Simulation summary

Er2V9Co3 in Cmcm by GGA-PBE → unit cell volume 835.5 Å³, number of formula units Z 4
Ta2O5 in Pmmn, orthorhombic by SevenNet-0+D3(BJ) (machine-learned potential) (remark: doubtful) → unit-cell volume 196.1 Å³, number of formula units Z 2, volume per atom 14.01 Å³
CuAgS in Pnma, orthorhombic by PET-OMat-S (machine-learned potential) → cell volume 218.5 Å³, number of atoms in the cell 12
Y3Te2S2 in C2/m, monoclinic by PET-MAD-S 1.6 (machine-learned potential) → unit cell volume (14 atoms) 422.1 Å³